Calculations on 3C-SiC (+2% strain along the [110] axis, no transverse cell relaxation) with HSE06 yield a calculated Eg (direct) of 5.533 eV. In experiments on unstrained SiC (3C, F-43m), the smallest direct gap is 5.8 eV (X5v-X1c critical point transition, assigned with band calculation, reflectivity).

Calculations on monoclinic zinc aluminum telluride ZnAl2Te4 in Pc with HSE06 yield a calculated direct gap Eg^dir of 2.52 eV.

With r2SCAN, we obtain for tetragonal VRuPd2 intermetallic in P4/mmm a shear modulus G of 104 GPa and an elastic modulus of 266 GPa.

Calculations on tetragonal Ti2CN in P4/mmm with r2SCAN yield a volume of 9.8 Å3/atom.

Calculations on zincblende BP in F-43m (biaxially strained by -4.5% in the (111) plane) with GFN1-xTB (tight binding) yield a hole conductivity effective mass (directional harmonic mean) of 0.259 m_0, an E(ε) − E(0) of 69.46 meV atom⁻¹ and a mean in-plane normal stress in the tension-positive convention of -22.39 GPa.

Calculations on TiAl3-type NbGa3 with r2SCAN yield a B0 of 137 GPa.

With HSE06, we obtain for hexagonal CsSb4O6Cl in P6/mmm a calculated bandgap energy of 3.88 eV.

Calculations on triclinic C2S4F2 in P-1 with PBE+D3 yield a density of 2.03 g/cm3.

Calculations on Cs3PO2S2 in Pnma with r2SCAN yield a volume of 29.4 Å3/atom.

With r2SCAN+rVV10, we obtain for the (001) surface plane of tetragonal Ra3BiBO3 in P-421m a valence band maximum below the vacuum level of 3.18 eV.

With PBE, we obtain for AlB2-type YB2 a heat of formation of -0.58 eV per atom.

Calculations on cubic KSbO3 in Fd-3m with r2SCAN yield a calculated bandgap energy of 2.14 eV.

Calculations on orthorhombic potassium lithium indium phosphide K2LiInP2 in Ibam with r2SCAN+rVV10 yield a calculated Kane energy at the minimum direct band gap of 2.18 eV and a calculated optical absorption edge minus bandgap of 0.18 eV.

Calculations on Co8H in P-3m1 with r2SCAN yield a density of 9.01 g/cm3, an energy of cohesion of 4.42 eV per atom and a Fermi-level density of states of 0.63 per eV per atom.

Calculations on rhombohedral strontium nickel indium oxide Sr3NiInO6 in R-3c with r2SCAN yield a density of 5.95 g/cm3, a ΔE vs. competing phases of 0 meV atom⁻¹, an energy of cohesion of 5.04 eV per atom and a Fermi-level density of states of 0.49 per eV per atom.

Calculations on tetragonal thallium telluride Tl9Te7 in I4/m with r2SCAN+rVV10 yield a volume of 32.5 Å3/atom.